With PET-OMat-S (machine-learned potential), we obtain for InSnAs in F4̄3m a min. optical phonon freq. at Γ (imag. as negative) of 75.80 cm^-1.
Calculations on CsKOsO₄ in I4̄ (keeping the CsRbOsO₄ lattice) with HSE06 yield a calculated electronic band gap of 2.44 eV.